Calculated properties

## CoGeF<sub>8</sub> (No. 44)
r²SCAN+U results
cell volume (20 atoms): 230.0 Å³

## TiRhSi (Pnma)
HSE results
cell volume: 169.8 Å³
number of atoms in the cell: 12

## Zr<sub>26</sub>Hf<sub>27</sub>LaN<sub>54</sub> (No. 2)
r²SCAN results
cell volume: 1288 Å³
number of formula units Z: 1
volume per atom: 11.93 Å³

## rock-salt NaCl (No. 225)
MACE-MPA-0 (a learned potential that was trained on PBE), at its own relaxed structure and not DFT's results
cell volume (8 atoms): 186.5 Å³

## CuY3N2S2 (P-4m2)
r²SCAN results
cell volume: 163.1 Å³
number of formula units Z: 1

## pyrite-type RuS<sub>2</sub> (No. 205)
PET-OMat-S (machine-learned potential) results
cell volume: 180.3 Å³
number of atoms in the cell: 12

## AlTe (No. 166)
HSE06+D3 results
cell volume (hexagonal axes): 353.6 Å³
number of formula units Z: 6
volume per atom: 29.47 Å³

## Pt<sub>3</sub>PdGe<sub>2</sub> (No. 26)
SOGGA results
cell volume: 180.8 Å³
number of atoms in the cell: 12

## FeNi2Te4 (C2/m)
HSE results
cell volume: 276.7 Å³
number of formula units Z: 2

## InYN<sub>2</sub> (No. 129)
GGA-PBE results
cell volume: 111.7 Å³
number of formula units Z: 2

## SrRuO3 (Imma)
PET-OMat-S (machine-learned potential) results
cell volume: 248.6 Å³
number of atoms in the cell: 20

## Ag<sub>2</sub>PdSe (No. 63)
PET-OMAD-S (machine-learned potential) results
cell volume: 281.9 Å³
number of atoms in the cell: 16
volume per atom: 17.62 Å³

## Sc<sub>2</sub>YLi<sub>3</sub>Se<sub>6</sub> (No. 12)
r²SCAN results
cell volume: 516.2 Å³
number of atoms in the cell: 24

## AlInB<sub>2</sub>Sb<sub>4</sub> (No. 25)
r²SCAN results
cell volume: 197.6 Å³
number of formula units Z: 1

## AgCaSb (No. 189)
r²SCAN results
cell volume (Z = 3): 223.2 Å³

## Zr<sub>2</sub>YN<sub>3</sub> (No. 139)
rev-vdW-DF2 results
cell volume: 152.7 Å³
number of atoms in the cell: 12

## La2SiO2 (I4/mmm)
r²SCAN+SOC results
cell volume (Z = 2): 222.6 Å³

## Ti<sub>3</sub>MnN<sub>4</sub> (No. 221)
r²SCAN results
cell volume (8 atoms): 75.52 Å³
volume per atom: 9.440 Å³

## LiHBrI (No. 6)
GGA-PBEsol results
cell volume: 103.0 Å³
number of formula units Z: 1

## BiEu<sub>2</sub>H (No. 129)
r²SCAN+rVV10 results
cell volume: 203.4 Å³
number of formula units Z: 2

## C<sub>12</sub>H<sub>10</sub>Ho<sub>2</sub>O<sub>16</sub> (No. 2)
r²SCAN+rVV10 results
cell volume (40 atoms): 389.2 Å³
volume per atom: 9.730 Å³

## Nb<sub>8</sub>CuCa<sub>7</sub>F<sub>48</sub> (No. 2)
r²SCAN results
cell volume: 1141 Å³
number of formula units Z: 1

## AlGa<sub>2</sub>Ir<sub>2</sub>Ru<sub>2</sub>Hf (No. 160)
r²SCAN+rVV10 results
cell volume (hexagonal axes, Z = 3): 342.2 Å³
volume per atom: 14.26 Å³

## SnAl<sub>8</sub> (No. 139)
HSE results
cell volume: 316.3 Å³
number of atoms in the cell: 18
volume per atom: 17.57 Å³